DFT results

## orthorhombic SrIn [Cmcm]
r²SCAN results
elastic stiffness C44: 28.5 GPa
elastic stiffness C55: 32.0 GPa
elastic stiffness C66: 11.3 GPa

## CoPO4 [Pca21]
r2SCAN+U results
hull distance: 69 meV/atom
ρ: 2.85 g cm⁻³

## VZnBi [I4/mmm]
vdW-DF-cx results
remark: doubtful: it includes the strain energy of another functional's geometry
heat of formation: 0.13 eV atom⁻¹

## orthorhombic TiZnSn [Cmmm]
r²SCAN results
free-carrier plasma frequency: 3.62 eV
rms Fermi velocity ⟨v_F²⟩^(1/2): 4.19 ×10⁵ m/s
ρ·λ: 16.9 ×10⁻¹⁶ Ω m²
ħω_p,min: 3.22 eV
Drude plasma energy (maximum over directions): 3.83 eV
ρλ product along the best axis: 15.1 ×10⁻¹⁶ Ω m²

## Sc3ZrBi2 [P-4m2]
r²SCAN results
magnitude of the Zr spin magnetic moment with spin-orbit coupling: 0.51 μB

## CoNiAs [P-62m]
AM05 results
average volume per atom: 11.6 Å3/atom

## cubic IrPSe [P213]
r²SCAN results
net spin moment: 0.00 μB/atom

## HfTaSi2As2 [P4mm]
r²SCAN results
G-modulus: 97.2 GPa
Young's modulus E: 240 GPa
Poisson's ratio (μ): 0.23
ρ: 9.30 g cm⁻³
bulk modulus: 150 GPa
universal anisotropy index (5G_V/GR + KV/KR − 6): 0.29

## Au(110)/NaInSe2(01-12), fit 3
r2SCAN+rVV10 with HSE06 band edges results
remark: this method failed a lab check: a barrier's change between two metals on one substrate
n-type Schottky barrier: 0.308 eV
p-type Schottky barrier: 1.47 eV

## monoclinic Y4CuO7 [C2/m]
r2SCAN shifted to the HSE06 gap results
RI at 589 nm (61° from the c axis): 1.91
index of refraction at 17° to the a-axis for a wavelength of 589 nm: 2.02
nb(589 nm): 2.37

## HfPN3 [C2/c], electrons
HSE06+SOC results
max. power factor/τ (T = 300 K): 17 ×10¹⁰ W/(m K² s)
max. power factor/τ (T = 600 K): 30 ×10¹⁰ W/(m K² s)
max. power factor/τ (T = 900 K): 39 ×10¹⁰ W/(m K² s)

## β-silicon nitride, La_i diffusion, 3+ charge state
RPA+ on HSE06's orbitals results
remark: this method missed its lab check
migration barrier along [0 0 1]: 0.34 eV

## tetragonal Ba2RhCuN [P4/mmm]
r2SCAN+rVV10 results
D(EF): 0.40 per eV per atom

## tetragonal titanium tritelluride (TiTe3) [P4/mmm]
PBEsol results
average volume per atom: 27.4 Å3/atom

## hexagonal V4AuSnC2 [P-6m2]
r²SCAN results
D(EF): 0.58 per eV per atom

## tetragonal Mn3Zn [P4/mmm]
r²SCAN results
average interband contribution to Im(ε) in the 800–2500 nm range: 28

## trigonal Hf2SnSe4Te2 [P3m1]
r2SCAN+D3(BJ) results
lowest ω_opt(Γ) (< 0 if imaginary): 15.25 cm^-1

## monoclinic ordered Sr0.5Ca0.5I2 [P2/m]
r2SCAN+rVV10 shifted to the HSE06 gap results
refractive index in the long-wavelength limit: 1.90
high-frequency dielectric constant: 3.60
index of refraction n for 589 nm light: 1.95
long-wavelength refractive-index anisotropy: 0.018
Δn(589 nm): 0.020
Vd: 25

## Ti3Co2Ga3 [P4/mmm]
r²SCAN results
average volume per atom: 14.0 Å3/atom

## orthorhombic lithium gallium oxide (LiGaO2) [Pna21]
r²SCAN results
NLO coefficient d_powder: 0.44 pm/V
maximum SHG coefficient d for parallel pump and harmonic polarizations: 1.02 pm/V
Miller's delta: 0.047 pm/V

## hexagonal Ca2TiIr3 [P63/mmc]
r²SCAN results
elastic stiffness C11: 247 GPa
elastic stiffness C12: 108 GPa
elastic stiffness C13: 94.2 GPa
elastic stiffness C33: 238 GPa
elastic stiffness C44: 31.5 GPa

## orthorhombic Hf6Zn5Al [Immm]
r²SCAN results
ρλ along the worst axis: 22.9 ×10⁻¹⁶ Ω m²

## tetragonal YScAl6 [P4/mmm], spin-orbit: if heavy
r²SCAN results
phonon-limited resistivity at 300 K along the most conductive direction (r2SCAN, with any spin-orbit correction): 7.64 micro-ohm cm
resistivity anisotropy ρ_max/ρ_min (r2SCAN, with any spin-orbit correction): 1.04
phonon contribution to the resistivity at 77 K from Ziman's formula with the r2SCAN functional and any spin-orbit coupling (SOC) correction: 0.69 micro-ohm cm
relative increase in electron-phonon resistivity with temperature at 300 K in r²SCAN (spin-orbit correction included, if any): 0.398 % per K
electron transport relaxation time τtr at 300 K (Drude model, r2SCAN, incl. any SOC correction): 18.7 fs
r2SCAN plasma energy including any spin-orbit correction: 5.82 eV

## monoclinic ScZr2Ni2 [C2/m]
r²SCAN results
compression modulus: 110 GPa